crystal	space group	functional	m_e* [m0]
ordered Al0.25Ga0.75O	No. 5	LDA	0.32
alpha-BeH2	Ibam	r²SCAN	0.55